First-principles data

crystal & symmetry & system & functional & result & experiment \\
\hline
Ca2Pd5Ga5 & Pmmm & - & r2SCAN meta-GGA & ΔE_hull 55 meV/atom; cohesive energy Ec 3.95 eV/atom; DOS at the Fermi level 0.37 per eV per atom; γ_band 10.4 mJ/(mol K²); crystallographic density Dx 7.49 g/cm³ & - \\
MgBeSe2 & P-4m2, no. 115 & - & DFT-LDA & linear CTE α_avg (300 K) 6.624 ×10⁻⁶ K⁻¹; thermodynamic Grüneisen parameter γth at 300 K 0.741; molar heat capacity at constant pressure and 300 K 86.72 J/(mol K); standard entropy at 298.15 K 108.88 J/(mol K) & - \\
CsCl-type RhIn & Pm-3m & +1.5% uniaxial strain along [111] & PBEsol+DMFT & electronic specific-heat coefficient γ 4.530 mJ/(mol K²) & - \\
sodium orthogermanate (Na4GeO4) & P-1, no. 2 & - & r2SCAN meta-GGA & heat capacity at constant volume (50 K) 27.9 J/(mol K); heat capacity at constant volume (100 K) 87.3 J/(mol K); heat capacity at constant volume (200 K) 153.9 J/(mol K); heat capacity at constant volume (298 K) 182.7 J/(mol K); heat capacity at constant volume (600 K) 211.5 J/(mol K); heat capacity at constant volume (1000 K) 219.6 J/(mol K) & - \\
MoO2 & Pnma & - & r2SCAN+U & ΔE_hull 83 meV/atom; DOS at the Fermi level 0.06 per eV per atom; γ_band 0.45 mJ/(mol K²); crystallographic density Dx 5.95 g/cm³ & MoO2 (P21/c): density = 6.47 g/cm³ (given as specific gravity) \\
Ti4VRh3 & I4/mmm & - & r2SCAN meta-GGA & ΔE_hull 0.0 meV/atom; cohesive energy Ec 5.65 eV/atom; DOS at the Fermi level 0.37 per eV per atom; γ_band 6.96 mJ/(mol K²); crystallographic density Dx 7.85 g/cm³ & - \\
KTlTe5 & Cm, no. 8 & - & r2SCAN+rVV10 & ΔE_hull 6 meV/atom; cohesive energy Ec 2.64 eV/atom; DOS at the Fermi level 0.016 per eV per atom; γ_band 0.28 mJ/(mol K²); crystallographic density Dx 5.84 g/cm³; ΔEf with SOC -0.361 eV/atom & - \\
A15 V3Ir & - & - & PBEsol+DMFT at 600 K with a fixed double counting & share of the density of states projected onto magnetic ions at the poorer gap edge in dynamical mean-field theory (0 if there is no gap or a wide band sets it) 0.00 %; electronic heat capacity coefficient by DMFT 7.76 mJ/(mol K²) & - \\
NaIrSe2 & Fd-3m, no. 227 & - & self-consistent phonons (a learned potential corrected by r2SCAN+rVV10, on DFT's structure as the potential relaxed it when warm) & onset temperature of phonon stability (SCPH, ML potential corrected to r²SCAN) 0.0 K; anharmonicity score at 300 K for classical nuclei from SCPH with an r²SCAN-corrected ML potential 0.19; lowest static phonon frequency among unit-cell-doubling modes at 300 K from SCPH using an r²SCAN-corrected interatomic potential 43 cm^-1; lowest static optical phonon frequency at Γ (SCPH, r²SCAN-corrected potential, 300 K) 53 cm^-1; minimum static SCPH frequency in the supercell at 300 K with a machine-learned potential corrected to r2SCAN 43 cm^-1; vibrational entropy at 300 K by SCPH in a potential corrected to r2SCAN 131.2 J/(mol K) & - \\
YPt4CuGa2 & R-3m, no. 166 & - & r2SCAN meta-GGA & ΔE_hull 84 meV/atom; cohesive energy Ec 5.32 eV/atom; DOS at the Fermi level 0.35 per eV per atom; γ_band 6.56 mJ/(mol K²); crystallographic density Dx 13.4 g/cm³; ΔEf with SOC -0.735 eV/atom & - \\
La2Pt4Zn5 & Fmmm & - & r2SCAN meta-GGA & ΔE_hull 42 meV/atom; cohesive energy Ec 4.25 eV/atom; DOS at the Fermi level 0.37 per eV per atom; γ_band 9.6 mJ/(mol K²); crystallographic density Dx 10.98 g/cm³; ΔEf with SOC -0.782 eV/atom & - \\
Ni8Co3Sn(PO4)8 & P1 & - & a learned potential, harmonic, at constant volume, on a structure that the potential relaxed and DFT didn't & MLIP harmonic CV(298 K) 868 J/(mol K) & - \\